Simulation summary

DFT (r2SCAN) gives Hf2In3 in P4/m a R(450 nm) of 54 %, a R(550 nm) of 52 %, a R(633 nm) of 53 % and a R(650 nm) of 53 %.
DFT (r2SCAN) gives Ag₅S₂F₂ in C2/m, monoclinic a R(450 nm) of 23 %, a R(550 nm) of 17 %, a R(633 nm) of 14 % and a R(650 nm) of 15 %.
DFT (r2SCAN) predicts that Ca₂CuZn in P4/mmm, tetragonal has a R(450 nm) of 41 %, a R(550 nm) of 46 %, a R(633 nm) of 63 % and a R(650 nm) of 65 %.
DFT (r2SCAN) gives La₄Pt₃ in R3̄c, rhombohedral a R(450 nm) of 21 %, a R(550 nm) of 59 %, a R(633 nm) of 63 % and a R(650 nm) of 63 %.